Calculations on Ca2AuAl7 (P4mm) with r2SCAN yield a formation energy from the elements of -0.4 eV per atom.
With r2SCAN+rVV10, we obtain for La3AuSnSe7 (P63) a centroid of the occupied Sn 5s PDOS (E_VBM = 0) of -8.09 eV, a Sn 5p electron count per atom (filled states) of 2.1, a Se 4p electron count per atom (filled states) of 4.6 and a centroid of the occupied Se 4p PDOS (E_VBM = 0) of -2.23 eV.
Calculations on chalcopyrite AgGaSe2 with r2SCAN yield a Fröhlich coupling constant α for electrons of 0.257, a binding energy of the electron polaron of 6.6 meV, an electron polaron mass of 0.10 mₑ, a Frohlich coupling strength for holes of 0.538, a hole polaron binding energy of 14 meV and a mean longitudinal optical phonon energy of 26 meV.
With r2SCAN, we obtain for CaMg6Zn2 (P4/mmm) an imaginary part of the dielectric constant due to interband transitions at 0.5 eV of 73, an imaginary part of the dielectric constant due to interband transitions at 0.75 eV of 50, an imaginary part of the dielectric constant due to interband transitions at 1 eV of 35, an imaginary part of the dielectric constant due to interband transitions at 1.25 eV of 27, an imaginary part of the dielectric constant due to interband transitions at 1.5 eV of 25 and an imaginary part of the dielectric constant due to interband transitions at 2 eV of 15.
Calculations on Mg2CdS3 (Fdd2) with r2SCAN yield a wavenumber of the highest-lying longitudinal polar phonon of 407 cm⁻¹.
With GLLB-SC, we obtain for SrSnSe2 (R-3m) a CBM effective mass of 0.26 mₑ.
With HSE06, we obtain for strontium incorporated on the hafnium site in HfSiO glass (atomic ratio Hf:Si:O = 16.7:16.7:66.7) (averaged over sites) (remark: this method missed its lab check; a learned potential made the glass; only 2 of 6 sites gave a value) a vertical (Franck–Condon) -2 → -1 transition level above the VBM of 0.61 eV and an energy separation from the vertical -2 → -1 level up to the conduction band edge of 5.36 eV.
With HSE06, we obtain for a gold interstitial in InGaZnO glass (atomic ratio In:Ga:Zn:O = 14.3:14.3:14.3:57.1) (averaged over sites) (remark: this method missed its lab check; a learned potential made the glass; only 3 of 6 sites gave a value; often inside a band) a vertical (Franck–Condon) 0 → -1 transition level above the VBM of 3.07 eV and an energy separation from the vertical 0 → -1 level up to the conduction band edge of -0.38 eV.
With SOGGA, we obtain for a neutral vacancy on the silicon sublattice (site 6 of 8) in Si2CGe (Cm) (48-atom simulation cell) a DOS within ~0.4 eV of E_F of 0.227 states/eV per atom.
With r2SCAN, we obtain for a dilute Ga solute in RuIr3O8 (Immm) (remark: it replaces Ru) a solution energy at the solubility limit of 0.26 eV and a volume change of -1.5 Å³ per solute atom.
Calculations on Al4SiO7 (Pmn2_1) with r2SCAN yield a bulk modulus B_0 of 68 GPa.
Calculations on VBSe3 (R-3) (evaluated at temperature T = 300 K) with r2SCAN+rVV10 yield a cutoff frequency for 50% of the phonon heat transport in 100 nm grains of 64 cm⁻¹ and a cutoff frequency for 90% of the phonon heat transport in 100 nm grains of 152 cm⁻¹.
Calculations on Ru6CoAu (Pm-3) (with the lattice vectors of Ru6CoCu) with PBEsol (remark: doubtful) yield a net magnetic moment μ of 0.1 μ_B/atom.
With r2SCAN+rVV10, we obtain for RaTaO2N (P4/mmm) a formation energy from the elements of -2.5 eV per atom.
Calculations on Cu2In (C2/c) (-1.2% biaxial strain in the (010) plane) with PBEsol yield a lowest q = 0 optical phonon frequency ν_opt (minus sign if imaginary) of 48.85 cm⁻¹.
With r2SCAN+U, we obtain for Tl3Mg2CoF9 (P-3m1) a largest local spin moment inside an integration sphere of 2.68 μB.